Compound & Space group & Method & Remark & Result \\
\hline
AuNa4I2Cl & P2/m & LDA & - & unit cell volume 211.3 Å³; number of formula units Z 1 \\
ScBr2I & C2/m & rev-vdW-DF2 & - & unit cell volume (16 atoms) 526.2 Å³; volume per atom 32.89 Å³ \\
Ni2Cu5 & C2/m & PBEsol & - & unit cell volume 153.7 Å³; number of atoms in the cell 14 \\
Al4Ru5Ge & P4/mmm & r2SCAN & - & unit cell volume (Z = 1) 132.9 Å³ \\
RhCaSb2 & P4/nmm & r2SCAN & - & unit cell volume 193.6 Å³; number of formula units Z 2 \\
Ca3N2 & R-3c & PBEsol & - & unit cell volume (hexagonal axes, Z = 6) 531.8 Å³ \\
Ga2CS & P3m1 & rSCAN & doubtful: the cell isn't fully relaxed & unit cell volume (Z = 1) 64.14 Å³ \\
Mo2La2C3 & C2/m & PET-MAD-S 1.6 (machine-learned potential) & - & unit cell volume 231.9 Å³; number of formula units Z 2 \\